According to r2SCAN+rVV10, cubic CaPt4Bi12 intermetallic (space group Im-3) has a real part of the dielectric function at 633 nm of -7.3 and an imaginary part of the dielectric function at 633 nm of 25.
At the DFT-r2SCAN level, orthorhombic Pd2CuAg5 intermetallic (space group Pbam) shows a real part of the dielectric function at 633 nm of -9.4 and an imaginary part of the dielectric function at 633 nm of 12.